{"compound": "Zr2GaSe3S", "space_group": "C2/m", "method": "DFT-PBEsol", "unit-cell volume (Z = 4) [Å³]": 682.0}